Calculated properties

DFT-r2SCAN predicts that Ca2TiO2S2 (I4/mmm) has a unit cell volume of 224.3 Å³ and a number of formula units Z of 2. MACE-MPA-0 (machine-learned potential) gives InAlO3 (R3) a cell volume (hexagonal axes, Z = 6) of 347.9 Å³. DFT-PBEsol gives ScGa3O6 (R3) a unit cell volume (hexagonal axes) of 314.8 Å³, a number of atoms in the cell of 30 and a volume per atom of 10.49 Å³. DFT-r2SCAN predicts that Ir3Pd3Ge2Si (Amm2) has a unit-cell volume of 264.8 Å³, a number of atoms in the cell of 18 and a volume per atom of 14.71 Å³. DFT-PBEsol predicts that Rb2MgZnSTe2 (Cm) has a unit cell volume of 445.7 Å³, a number of atoms in the cell of 14 and a volume per atom of 31.84 Å³. DFT-PBEsol gives Ti4MoN5 (C2/m) a conventional cell volume of 187.9 Å³ and a number of formula units Z of 2. DFT-PBEsol gives D03 LaMg3 a cell volume V of 410.1 Å³ and a number of atoms in the cell of 16. DFT (LDA) predicts that GaGe3C3N (Pm) has a unit cell volume (Z = 1) of 91.05 Å³. DFT-r2SCAN predicts that La2C (P4/mmm) has a unit cell volume of 79.49 Å³ and a number of formula units Z of 1. BEEF-vdW predicts that Ba4CuAuSb2 (P4/mmm) has a conventional cell volume of 289.1 Å³, a number of atoms in the cell of 8 and a volume per atom of 36.14 Å³. SevenNet-0 (machine-learned potential) predicts that SrCa6Pb (P4/mmm) has a conventional cell volume of 312.4 Å³, a number of atoms in the cell of 8 and a volume per atom of 39.06 Å³. PET-OMat-S (machine-learned potential) predicts that lanthanum manganite (LaMnO3) (Pnma) has a volume of the conventional unit cell (20 atoms) of 254.4 Å³ and a volume per atom of 12.72 Å³.